NiRh₂Pt₆ [C2/m, monoclinic] by r²SCAN => EFG V_zz (Ni) 0.88 ×10²¹ V/m², EFG asymmetry parameter η at the Ni site 0.90, modulus of the nickel nuclear quadrupole coupling e²Qq/h 3.45 MHz, highest Ni NQR frequency 1.94 MHz
Ti₃Au₄ [I4/mmm, tetragonal] by r²SCAN (remark: metallic, and in good metals electrons carry most of the heat) => B/G ratio 2.64, longitudinal sound velocity 4.29 km/s, transverse wave speed c_T 2.15 km/s, average speed of sound 2.41 km/s, Debye temperature 280 K, κ_ph,min 0.73 W m⁻¹ K⁻¹
Mg₂NiGe [P6₃/mmc, hexagonal] by r²SCAN => interband ε_2 at 3 eV 20, interband ε_2 at 5 eV 7.3
C₁₃H₁₂O₃ [P2₁, monoclinic] by r2SCAN+rVV10 => B/G ratio 2.09, longitudinal sound velocity 3.81 km/s, transverse wave speed c_T 2.06 km/s, average speed of sound 2.30 km/s, Debye temperature 325 K, κ_ph,min 1.0 W m⁻¹ K⁻¹
WPd₆Ga [P4/mmm, tetragonal] by r²SCAN => Fermi-level density of states 0.51 per eV per atom
RbHg₂Cl₅ [P2₁/m, monoclinic] by r2SCAN+rVV10 => E_hull 20 meV atom⁻¹, cohesive energy E_c 2.33 eV atom⁻¹, calculated density 4.83 g/cm^3, formation energy with SOC -1.220 eV atom⁻¹
tetragonal BiOCl, at 600 K by r2SCAN+rVV10 => median heat-carrier speed in the least thermally conductive direction 1.4 km/s, τ_median of heat carriers along the axis of smallest κ 12 ps
Li₂RhGa [F4̄3m, cubic], neutral vacancy on the Rh sublattice (VRh), 32-atom cell by SCAN+rVV10 (remark: doubtful: the cell isn't fully relaxed) => mean density of states in a window of roughly ±0.4 eV centred on E_F 0.315 states/eV per atom
non-crystalline ZrSiO₄, substitutional Nb impurity at the Zr site (NbZr), mean over sites by HSE06 (remark: this method missed its lab check; a learned potential made the glass) => vertical charge transition level above the VBM, charge +1 to 0 4.95 eV, vertical transition level (+1 → 0), depth below the conduction band minimum 0.62 eV, vertical charge transition level above the VBM, charge 0 to +1 2.36 eV, vertical transition level (0 → +1), depth below the conduction band minimum 3.21 eV, vertical charge transition level above the VBM, charge -1 to 0 3.29 eV, vertical transition level (-1 → 0), depth below the conduction band minimum 2.28 eV
stannite-type CuZn₂GaSe₄ by HSE06 + spin-orbit coupling => undoped thermopower S at 900 K with relaxation time inversely proportional to the DOS -962 μV K⁻¹
V2O3F3 [P1], Mo substituting for V (site 1 of 4), 1 in 12 by r²SCAN (remark: doubtful: the result may have an error that comes from the set-up or the analysis) => average distance from the dopant site to its 5 nearest neighbors 1.861 angstrom
CuCoS₂ [P2₁/m, monoclinic] by r²SCAN => E_hull 58 meV atom⁻¹, cohesive energy E_c 4.03 eV atom⁻¹, calculated density 4.84 g/cm^3
CuV₂O₆ [P1̄, triclinic] by r²SCAN (remark: without LO-TO splitting) => highest optical phonon frequency at Γ 960 1/cm
Cs [Fm-3m], (100) surface, ending in Cs over Cs by r²SCAN => electron work function 1.97 eV [experiment: Cs (Im-3m): work function = 1.9 eV (approximate value)]
Mo₃Ag [Pm3̄n, cubic] by r²SCAN (remark: without LO-TO splitting) => highest optical phonon frequency at Γ 229 1/cm
Ga(010) on YF3(010) (β-YF3 structure) by r2SCAN+rVV10 => separation between the metal and substrate slabs 3.02 angstrom
Fr₂MnTe₂ [Ibam, orthorhombic] by r2SCAN+rVV10 => E_hull 0.0 meV atom⁻¹, calculated density 5.66 g/cm^3, formation energy with SOC -1.062 eV atom⁻¹
Y3Mg3PtCuAu [P-6] by r²SCAN => interband ε_2 at 0.5 eV 84, interband ε_2 at 0.75 eV 53, interband ε_2 at 1 eV 30, interband ε_2 at 1.25 eV 22, interband ε_2 at 1.5 eV 20, interband ε_2 at 2 eV 17
Rh₃In₄ [Cmmm, orthorhombic] by PET-OMAD-S (machine-learned potential) => shear modulus (VRH average) 52.07 GPa, Young's modulus (Voigt–Reuss–Hill average) 138.1 GPa, ν_H 0.327, longitudinal sound speed in the polycrystalline material 4.483 km/s, transverse elastic wave velocity in the polycrystal 2.275 km/s, elastic-constant Debye temperature T_D 289.1 K
chalcopyrite ZnSiN₂, at 1.5 GPa by PBEsol => wavenumber of the lowest-lying optical phonon at the Brillouin zone centre (negative if imaginary) 179.4 1/cm, orientation-averaged phonon thermal conductivity at 300 K 56.74 W m⁻¹ K⁻¹, κ_L perpendicular to c at 300 K 55.80 W m⁻¹ K⁻¹, c-axis κ_lat at 300 K 58.61 W m⁻¹ K⁻¹, Tr(κ_L)/3 at 300 K with zero isotopic mass variance 59.86 W m⁻¹ K⁻¹
Sr₇Zr(BO₃)₆ [R3̄, rhombohedral], substitutional La impurity at the Sr site (LaSr), site 3a at 0 0 0, in the growth that favours it most by r2SCAN with HSE06 band edges (remark: further charges may be stable) => charge-state +1 formation energy (E_F at the VB maximum) -3.50 eV, charge-state 0 formation energy (E_F at the VB maximum) 0.83 eV, charge-state -1 formation energy (E_F at the VB maximum) 6.74 eV
amorphous Si62B32Sr6 oxide by r²SCAN (remark: a learned potential made the glass) => ε_s 4.393
BaPdS2 [Cmcm], interstitial H, in the growth that favours it most by r2SCAN+rVV10 with HSE06 band edges (remark: further charges may be stable) => defect formation energy E^f for a mid-gap Fermi level 1.04 eV
TiTa₂Ru₄Al, (110)-oriented film, about 9 Å thick, with Ir for the outermost Al by HISS => theoretical electronic band gap 0.00 eV